Simulation summary

[MS2] TiTaSi (No. 216): unit-cell volume = 228.9 Å³, number of atoms in the cell = 12
[r²SCAN+rVV10] MnGd2C2Br (No. 38): cell volume V (12 atoms) = 218.5 Å³
[DFT (r2SCAN)] Al3Mn2 (No. 139): unit-cell volume = 142.0 Å³, number of atoms in the cell = 10
[r²SCAN+D3(BJ)] ordered Na0.5Li1.5Te (No. 115): unit cell volume = 149.0 Å³, number of atoms in the cell = 6
[DFT-PBEsol] Ag3Li (No. 221): volume of the conventional unit cell (Z = 1) = 63.85 Å³
[GFN1-xTB (tight binding)] Sn6SiGe3 (Imm2): unit-cell volume = 571.0 Å³, number of atoms in the cell = 20
[r²SCAN+rVV10] WTeSe (Pnma): unit cell volume = 283.3 Å³, number of atoms in the cell = 12
[r²SCAN+rVV10] Pd5Hf2ThNa (No. 129): unit cell volume = 353.3 Å³, number of atoms in the cell = 18